Computed values

[DFT (r2SCAN)] Al1 Au1 Ba1 Ge2 [I4mm]: resistivity times mean free path along worst axis = 23.7 ×10⁻¹⁶ Ω m²